* infinite-layer CaCuO2: r2SCAN+U, with HSE06's ε∞ static relative permittivity 13.3